Formula, Space group, Functional, Remark, Result
tetragonal Au-Ag compound Au4Ag, I4/m, DFT (r2SCAN), -, unit-cell volume (10 atoms) 175.1 Å³
Sr5Zn2Sn5, C2/m, DFT (r2SCAN), -, unit-cell volume 763.7 Å³; number of formula units Z 2
cubic SiN2, Pa-3, DFT-LDA, -, unit-cell volume 86.39 Å³; number of atoms in the cell 12
tetragonal strontium tin titanium oxide (Sr2SnTiO6), I4/m, DFT (PBE), -, unit-cell volume 259.6 Å³; number of atoms in the cell 20; volume per atom 12.98 Å³
monoclinic Na4H4TeSSe2, Cm, DFT (r2SCAN), -, unit-cell volume 484.4 Å³; number of atoms in the cell 24; volume per atom 20.18 Å³
trigonal Sb3Ga3N5As, P3m1, r2SCAN+D3(BJ), -, unit-cell volume 209.1 Å³; number of atoms in the cell 12; volume per atom 17.42 Å³
trigonal Al3As2Se, P-3m1, SevenNet-l3i5 (machine-learned potential), -, unit-cell volume 112.8 Å³; number of atoms in the cell 6; volume per atom 18.81 Å³
hexagonal Ge2SiC, P-6m2, DFT-LDA, doubtful: it relaxed to a cell whose proportions differ from the given one's by over 8%, unit-cell volume 77.63 Å³; number of atoms in the cell 4; volume per atom 19.41 Å³